Simulation summary

Task: estimate the DFT-r2SCAN result for orthorhombic CsLaNb2O7 (Pmc2_1, No. 26).
Answer: net magnetic moment 0.00 μB per atom

Q: What does DFT-r2SCAN give for tetragonal V4Mo3Ir (P4/mmm, No. 123)?
A: The density of states within about 0.2 eV of the Fermi level is 0.831 states/eV per atom.

Task: estimate the DFT-HSE06 result for rhombohedral Ge2Si7C (R3m, No. 160).
Answer: volume 18.6 Å³ per atom

Task: estimate the DFT-HSE06 result for triclinic KTl2TiCl6 (P-1, No. 2).
Answer: sizes of the largest moments within atomic spheres (Ti) 0.82 μB

Q: What does r²SCAN+rVV10 give for Ge–As–Se glass (20 at.% Ge, 44 at.% As and 36 at.% Se) (remark: a learned potential made the glass; this method failed its lab check; its conductivities tend to be low)?
A: The Allen-Feldman thermal conductivity (100 K) is 0.140 W/(m K), the Allen-Feldman thermal conductivity (150 K) is 0.150 W/(m K), the Allen-Feldman thermal conductivity (200 K) is 0.154 W/(m K), the Allen-Feldman thermal conductivity (250 K) is 0.156 W/(m K), the Allen-Feldman thermal conductivity (400 K) is 0.158 W/(m K) and the Allen-Feldman thermal conductivity (500 K) is 0.159 W/(m K).

Task: estimate the PET-MAD-S 1.6 (machine-learned potential) result for orthorhombic BaHgSe2 (Amm2, No. 38).
Answer: shear modulus (Hill average) 15.97 GPa, Young's modulus (Hill average) 41.46 GPa, Poisson's ratio (Hill average) 0.298, longitudinal speed of sound in a polycrystal 2.939 km/s, transverse speed of sound in a polycrystal 1.576 km/s and elastic Debye temperature 165.0 K

Task: estimate the r²SCAN+rVV10 result for orthorhombic CsPbBr2Cl (Cmcm, No. 63).
Answer: band centre from the valence band top (filled shells, Br 4p) -1.51 eV, electrons per atom (filled shells, Cl 3p) 5.6 and band centre from the valence band top (filled shells, Cl 3p) -1.81 eV

Q: What does PBEsol+DMFT at 600 K with a fixed double counting give for cubic NiPd6Te (Fm-3m, No. 225) (double counting: fixed, bands: pbesol, kelvin: 600)?
A: The magnetic ions' share of the states at the poorer edge of the gap by DMFT, taken as 0 if there is no gap or a wide band sets it is 0.00 %.